Hg1 Ni1 in No. 221, (001)-plane biaxial strain: -2.25%, cell clamped out of plane by HISS (remark: without LO-TO splitting) => highest zone-center phonon 210 cm⁻¹
Al2 Ca2 Se3 Te2 in No. 164 by rev-vdW-DF2 (remark: without LO-TO splitting) => highest zone-center phonon 447 cm⁻¹